According to r²SCAN, Ti₃NbPb₂C₂ in P3m1 has a unit cell volume of 126.2 Å³ and a number of formula units Z of 1.
According to PBEsol, Li₂In₂Se₃Te in C2 has a volume of the unit cell (16 atoms) of 437.0 Å³.
According to r2SCAN+D3(BJ), Hf₂ZrS₄Se₂ in Cm has a volume of the unit cell of 422.7 Å³, a number of atoms in the cell of 18 and a volume per atom of 23.48 Å³.
According to MACE-MPA-0 (machine-learned potential), Ga3B2NP4 in R3m has a unit cell volume (hexagonal axes) of 450.9 Å³ and a number of formula units Z of 3.